Ba3GeS5 (Pnma) / r2SCAN+rVV10 / net spin moment 0.00 μ_B/atom